Calculated properties

With r2SCAN meta-GGA, we obtain for La6AuSi2 in Immm, no. 71 an energy above the hull (EAH) of 52 meV/atom, an atomisation energy per atom of 4.60 eV atom⁻¹, a N(E_F) of 0.90 per eV per atom, a γ_band of 19.08 mJ/(mol K²), a crystal density of 6.64 g/cm^3 and a SOC-corrected formation energy of -0.566 eV atom⁻¹.
Calculations on VMn4Co10Ga5 in R-3m, no. 166 with r2SCAN meta-GGA yield an energy above the hull (EAH) of 0.0 meV/atom, an atomisation energy per atom of 4.21 eV atom⁻¹, a N(E_F) of 0.48 per eV per atom, a γ_band of 22.8 mJ/(mol K²) and a crystal density of 8.63 g/cm^3.
With r2SCAN meta-GGA, we obtain for NiAuZn in Cm, no. 8 an energy above the hull (EAH) of 41 meV/atom, an atomisation energy per atom of 3.32 eV atom⁻¹, a N(E_F) of 0.39 per eV per atom, a γ_band of 2.73 mJ/(mol K²), a crystal density of 12.94 g/cm^3 and a SOC-corrected formation energy of -0.154 eV atom⁻¹.
Calculations on LaMgIr in P-62m, no. 189 with r2SCAN meta-GGA yield an energy above the hull (EAH) of 11 meV/atom, an atomisation energy per atom of 4.90 eV atom⁻¹, a N(E_F) of 0.53 per eV per atom, a γ_band of 3.78 mJ/(mol K²), a crystal density of 8.76 g/cm^3 and a SOC-corrected formation energy of -0.620 eV atom⁻¹.